Calculated properties

amorphous 43.9Ta2O5–40.3TiO2–15.8HfO2 (mol%) / r2SCAN+rVV10 (remark: a learned potential made the glass; this method failed its lab check; its conductivities tend to be low) / AF thermal conductivity at 100 K: 0.358 W m-1 K-1 / AF thermal conductivity at 150 K: 0.492 W m-1 K-1 / AF thermal conductivity at 200 K: 0.593 W m-1 K-1 / AF thermal conductivity at 250 K: 0.669 W m-1 K-1 / AF thermal conductivity at 400 K: 0.800 W m-1 K-1 / AF thermal conductivity at 500 K: 0.843 W m-1 K-1
V2ZrCaO8 (I-4m2, no. 119), oxygen vacancy defect, lattice site 8i, frac. coords [0.32, 0, 0.06] / r2SCAN with HSE06 band edges (remark: further charges may be stable) / free-to-bound emission linewidth at 300 K (hole capture in charge state +1): 0.67 eV